According to r2SCAN, Ba7MnHgGe (P4/nmm) has a conventional cell volume of 993.2 Å³ and a number of formula units Z of 2. At the SCAN+rVV10 level, NbPdPt (I4mm) shows a volume of the conventional unit cell (Z = 2) of 94.25 Å³. At the r2SCAN+U level, Mn(OH)Cl (P63mc) shows a unit cell volume of 110.9 Å³, a number of formula units Z of 2 and a volume per atom of 13.86 Å³. At the HSE06 level, Pb3TeO4I2 (Amm2) shows a cell volume of 455.5 Å³ and a number of atoms in the cell of 20. According to r2SCAN, Ba2InGa7 (P-4m2) has a unit-cell volume of 232.7 Å³ and a number of formula units Z of 1. At the PBEsol level, Sc3SiC (Pm-3m) shows a conventional cell volume (Z = 1) of 84.30 Å³. At the PET-MAD-S 1.6 (machine-learned potential) level, In6Ag2Ga (P-3m1) shows a cell volume V (Z = 1) of 213.5 Å³ and a volume per atom of 23.72 Å³. At the MACE-MPA-0 (machine-learned potential) level, In5BN3P3 (Cm) shows a volume of the unit cell of 440.6 Å³ and a number of atoms in the cell of 24. According to r2SCAN+rVV10, CuScTi2S6 (R-3) has a unit cell volume (hexagonal axes) of 553.8 Å³, a number of formula units Z of 3 and a volume per atom of 18.46 Å³. At the BEEF-vdW level, Cs2BaCaZnSe4 (Cm) shows a cell volume (18 atoms) of 688.5 Å³. At the r2SCAN+rVV10+SOC level, Pd6SbTe2 (I4mm) shows a unit cell volume (18 atoms) of 339.3 Å³. According to CHGNet 0.3.0 (machine-learned potential), TiMoCN (P3m1) has a cell volume V (Z = 2) of 82.30 Å³. At the r2SCAN+rVV10 level, Sr9Sn3O2 (P-3m1) shows a unit-cell volume of 421.1 Å³ and a number of formula units Z of 1. At the r2SCAN+SOC level, MgLaSn (P4/nmm) shows a volume of the unit cell of 170.8 Å³ and a number of formula units Z of 2. According to r2SCAN, CsZr3CoAs2S2 (R-3m) has a unit cell volume (hexagonal axes, 54 atoms) of 1146 Å³. According to PET-OMat-S+D3(BJ) (machine-learned potential), AlInGa4P2As4 (C222) has a unit cell volume of 546.8 Å³, a number of formula units Z of 2 and a volume per atom of 22.78 Å³.